Computed values

* CoNi3Be4 in I4/mmm: r²SCAN+DMFT at 600 K with a fixed double counting smaller of the magnetic-ion shares of the valence and conduction band edge states in DMFT, taken as 0 when no gap exists or a wide band sets it 0.00 %, electronic heat capacity coefficient by DMFT 4.0 mJ/(mol K²)
* intermetallic Mn5Pd6Sn in P2/m: DFT (r2SCAN) E_above_hull 34 meV per atom, energy of cohesion 4.17 eV per atom, total DOS at the Fermi energy 0.34 per eV per atom, γ_bare 9.6 mJ/(mol K²), ρ_calc 9.31 g/cc, ΔEf with SOC -0.501 eV per atom